DFT results

With DFT-r2SCAN, we obtain for hexagonal Ti₄GeN₃ (space group P6₃/mmc, no. 194) a volume of the unit cell (16 atoms) of 177.4 Å³.